Compound & Space group & Method & Result \\
\hline
GeSSe & Cc & DFT (PBEsol) & unit cell volume (Z = 4) 301.6 Å³ \\
δ-AsNaSe2 & - & r2SCAN-L & unit cell volume 1704 Å³; number of atoms in the cell 64 \\